PBEsol + spin-orbit coupling run on Hf2Al [I4/mcm] finished: resistivity ρa at T = 300 K = 70 μΩ-cm, resistivity parallel to c at 300 K = 36 μΩ-cm
r2SCAN meta-GGA run on YPdAl4Ge2 [R-3m] finished: resistivity ρa at T = 300 K = 15 μΩ-cm, resistivity parallel to c at 300 K = 40 μΩ-cm
r2SCAN meta-GGA run on Zr4Al11Ge [Pmmm] finished: resistivity ρa at T = 300 K = 14 μΩ-cm, ρ (I ∥ b) at 300 K = 15 μΩ-cm, resistivity parallel to c at 300 K = 34 μΩ-cm
r2SCAN meta-GGA run on YZn3Si [I4mm] finished: resistivity ρa at T = 300 K = 12 μΩ-cm, resistivity parallel to c at 300 K = 27 μΩ-cm
r2SCAN meta-GGA run on La2ZrPd9 [P4/mmm, tetragonal] finished: resistivity ρa at T = 300 K = 10 μΩ-cm, resistivity parallel to c at 300 K = 9.7 μΩ-cm
r2SCAN meta-GGA run on NiPdAs [P-62m, hexagonal] finished: resistivity ρa at T = 300 K = 40 μΩ-cm, resistivity parallel to c at 300 K = 37 μΩ-cm
r2SCAN meta-GGA run on LaNi2Al3 [Cmcm, orthorhombic] finished: resistivity ρa at T = 300 K = 17 μΩ-cm, ρ (I ∥ b) at 300 K = 26 μΩ-cm, resistivity parallel to c at 300 K = 31 μΩ-cm
r2SCAN meta-GGA run on LaZr2Pd9 [P4/mmm] finished: resistivity ρa at T = 300 K = 6.2 μΩ-cm, resistivity parallel to c at 300 K = 8.3 μΩ-cm